{"formula": "Cs2Te2", "sg": "Pbam", "case": "temperature: 600, bands: hse06, doping: 21", "xc": "Boltzmann transport at a constant relaxation time (r²SCAN's bands fitted to HSE06's, with spin-orbit coupling)", "thermopower at 600 K for hole doping of 10²¹ cm⁻³ within the constant scattering time approximation [μV K⁻¹]": 132, "hole conductivity effective mass at p = 10²¹ cm⁻³ and 600 K [m_0]": 2.34, "Fermi surface complexity factor at a hole concentration of 10²¹ cm⁻³ and 600 K": 1.1, "p-type PF_max (600 K, τ = 10 fs) [μW/(cm K²)]": 21.0, "(S²σ)_max for hole doping along the highest-PF axis (CRTA, τ = 10 fs, T = 600 K) [μW/(cm K²)]": 41.1, "ratio of the maximum p-type power factor along the best axis to the worst-axis power factor at the same carrier concentration and 600 K": 10.6}